Simulation summary

With MS-PBEl, we obtain for CdAlPS (#160) a unit-cell volume (hexagonal axes) of 274.6 Å³ and a number of formula units Z of 3.
Calculations on RaBaReO4 (#107) with DFT-r2SCAN yield a conventional cell volume of 224.7 Å³ and a number of formula units Z of 2.
Calculations on C6H22Cl4N2Sn (#2) with r²SCAN+rVV10 yield a unit cell volume (35 atoms) of 358.4 Å³.
Calculations on Li2CuW2O8 (#2) with DFT-r2SCAN yield a cell volume of 138.9 Å³ and a number of atoms in the cell of 13.
Calculations on BaLa2PdO5 (#127) with DFT-PBE yield a conventional cell volume of 286.2 Å³ and a number of atoms in the cell of 18.
With r²SCAN+rVV10, we obtain for Sr2GeSe4 (#11) a cell volume V (14 atoms) of 393.5 Å³.
With DFT-r2SCAN, we obtain for HgPb2Sn (#8) a conventional cell volume of 229.5 Å³, a number of atoms in the cell of 8 and a volume per atom of 28.68 Å³.
With DFT-r2SCAN, we obtain for MgZr (#129) a unit cell volume (Z = 2) of 91.61 Å³ and a volume per atom of 22.90 Å³.
Calculations on half-Heusler titanium nickel stannide (#216) with revPBE yield a volume of the unit cell (Z = 4) of 214.6 Å³.
Calculations on BaZrSn2O6 (#99) with DFT-r2SCAN yield a volume of the unit cell of 142.8 Å³ and a number of formula units Z of 1.
With DFT-r2SCAN, we obtain for normal spinel magnesium orthostannate a cell volume of 627.4 Å³, a number of atoms in the cell of 56 and a volume per atom of 11.20 Å³.
Calculations on GeSi7 (#6) with DFT-PBE yield a unit-cell volume of 167.0 Å³ and a number of formula units Z of 1.
Calculations on MgZn5S2Te4 (#8) with DFT-PBEsol yield a unit cell volume of 609.8 Å³, a number of formula units Z of 2 and a volume per atom of 25.41 Å³.
With PET-OMAD-S (machine-learned potential), we obtain for Ca6AuIn (#12) a volume of the conventional unit cell (Z = 2) of 523.1 Å³ and a volume per atom of 32.69 Å³.
With DFT-PBEsol, we obtain for sodium bismuth disulfide (#166) a cell volume (hexagonal axes) of 281.2 Å³ and a number of atoms in the cell of 12.
With r²SCAN+rVV10, we obtain for Rb2TmBiS4 (#10) a cell volume V of 217.7 Å³, a number of atoms in the cell of 8 and a volume per atom of 27.21 Å³.